compound; space group; case; functional; remark; result
triclinic indium molybdenum oxide (InMo3O6); No. 2; -; r²SCAN; -; "density 5.76 g/cm³; energy above competing phases 110 meV/atom; cohesive energy 5.42 eV/atom; states at Fermi level 0.18 per eV per atom"
tetragonal intermetallic Co4CuSn5; No. 123; -; PBEsol; -; "density 9.460 g/cm³; mean distance to the nearest neighbour 2.700 Å; lattice constant a 3.086 Å; lattice constant c 16.45 Å; mean distance from the Sn site to its first shell of neighbours 2.810 Å"
monoclinic lanthanum yttrium cobalt carbide (LaYCo2C2); No. 8; -; r²SCAN; -; "density 6.12 g/cm³; energy above competing phases 317 meV/atom; cohesive energy 5.44 eV/atom"
amorphous Si0.61Al0.3Ge0.09O1.85; -; -; r²SCAN+rVV10; a learned potential made the glass; density 2.54 g/cm³
hexagonal technetium osmium carbide (Tc2OsC); No. 187; -; PBEsol; -; "density 14.01 g/cm³; energy above competing phases 8 meV/atom; states at Fermi level 0.47 per eV per atom"
orthorhombic intermetallic HfZn5; No. 65; -; r²SCAN; -; "density 9.11 g/cm³; energy above competing phases 52 meV/atom; cohesive energy 2.43 eV/atom; states at Fermi level 0.32 per eV per atom"
Pt5Ag4; I4/mmm; -; r²SCAN; -; "density 16.26 g/cm³; mean distance to the nearest neighbour 2.807 Å; lattice constant a 8.563 Å; lattice constant c 3.920 Å; mean distance from Pt to its 12 nearest neighbours 2.824 Å"
orthorhombic barium cadmium sulfide (BaCdS2); No. 62; -; r²SCAN+rVV10; -; "density 4.95 g/cm³; energy above competing phases 12 meV/atom; cohesive energy 4.06 eV/atom"
orthorhombic ordered Fe7Ga0.5Al0.5; No. 65; -; r²SCAN; -; density 7.64 g/cm³
Ba8Sn3Sb4O24; Cmmm; -; r²SCAN; -; "density 6.87 g/cm³; energy above competing phases 15 meV/atom; cohesive energy 5.04 eV/atom"
orthorhombic intermetallic Li3Ir; No. 62; -; r²SCAN; -; "density 6.28 g/cm³; energy above competing phases 54 meV/atom; cohesive energy 3.11 eV/atom; states at Fermi level 0.23 per eV per atom"
amorphous Ge7Sb22Te71; -; -; r²SCAN+rVV10; a learned potential made the glass; "density 5.763 g/cm³; Young's modulus 20.706 GPa; mean coordination 2.567; mean bond length 2.846 Å; formation energy 0.041 eV/atom"
Bi2CuMnS5; Cmc21; -; r²SCAN; -; density 5.83 g/cm³
amorphous As24Ge37Sb8Te31; -; -; r²SCAN+rVV10; a learned potential made the glass; "density 5.387 g/cm³; Young's modulus 33.194 GPa; mean coordination 3.120; mean bond length 2.620 Å; formation energy 0.086 eV/atom"
cubic intermetallic ScMg3; No. 225; -; r²SCAN; -; "density 2.18 g/cm³; energy above competing phases -8 meV/atom; cohesive energy 2.32 eV/atom; states at Fermi level 0.52 per eV per atom"
amorphous Fe63Si18B12Nb7; -; -; r²SCAN; a learned potential made the glass; "density 6.953 g/cm³; mean coordination 12.005; mean bond length 2.527 Å; formation energy -0.077 eV/atom"
tetragonal CaEr6Ir14Si14Sr; No. 99; -; r²SCAN; -; "density 11.39 g/cm³; states at Fermi level 0.332 per eV per atom"
Hf2V3W; R-3m; -; r²SCAN; -; density 11.5 g/cm³
PbSiGe2; Pmm2; -; r²SCAN; -; "density 6.040 g/cm³; mean distance to the nearest neighbour 2.520 Å; lattice constant a 4.156 Å; lattice constant b 4.195 Å; lattice constant c 6.001 Å; mean distance from the Pb site to its 4 nearest neighbours 2.662 Å"
amorphous As5Te80Se15; -; -; r²SCAN+rVV10; a learned potential made the glass; density 5.55 g/cm³
monoclinic ClCuHgP; No. 12; -; r²SCAN+rVV10; -; "density 6.66 g/cm³; cohesive energy 2.82 eV/atom"
monoclinic bismuth palladium oxide (Bi4PdO7); No. 12; -; r²SCAN; -; density 9.89 g/cm³
rhombohedral BaO8Rb2Te2; No. 166; -; r²SCAN; -; "density 4.72 g/cm³; energy above competing phases 30 meV/atom; cohesive energy 4.06 eV/atom"
Cu8Cr4Ge7O24; P2/m; -; r²SCAN+U; -; "density 5.32 g/cm³; energy above competing phases 79 meV/atom"
amorphous Ge32Sb26Te28Se14; -; -; r²SCAN+rVV10; a learned potential made the glass; "density 5.536 g/cm³; Young's modulus 28.411 GPa; mean coordination 3.003; mean bond length 2.692 Å; formation energy 0.024 eV/atom"
cubic intermetallic Ti2ReCo; No. 225; -; r²SCAN; -; "density 10.03 g/cm³; energy above competing phases 0 meV/atom; cohesive energy 5.85 eV/atom; states at Fermi level 0.29 per eV per atom"
rhombohedral Co4S3Sb6Sn3; No. 148; -; r²SCAN; -; "density 6.92 g/cm³; energy above competing phases 51 meV/atom; cohesive energy 3.49 eV/atom"
amorphous As27Ge5Se68; -; -; r²SCAN+rVV10; a learned potential made the glass; "density 4.314 g/cm³; Young's modulus 14.073 GPa; mean coordination 2.373; mean bond length 2.408 Å; formation energy -0.042 eV/atom"
orthorhombic strontium vanadium molybdenum germanide (Sr3V2MoGe3); No. 51; -; r²SCAN; -; "density 5.30 g/cm³; energy above competing phases 83 meV/atom; cohesive energy 4.01 eV/atom; states at Fermi level 0.49 per eV per atom"
ScCl; R-3m; -; r²SCAN; -; "density 2.80 g/cm³; energy above competing phases 17 meV/atom; cohesive energy 4.34 eV/atom; states at Fermi level 0.62 per eV per atom"
amorphous Ta72Hf15Zr13 oxide; -; -; r²SCAN+rVV10; a learned potential made the glass; "density 7.594 g/cm³; Young's modulus 111.420 GPa; mean coordination of the cations 5.891; mean bond length 2.006 Å; formation energy -3.194 eV/atom"
monoclinic cesium ruthenium selenide (CsRuSe2); No. 15; NM calculation; r²SCAN; -; "density 5.10 g/cm³; cohesive energy 3.72 eV/atom; states at Fermi level 0.743 per eV per atom"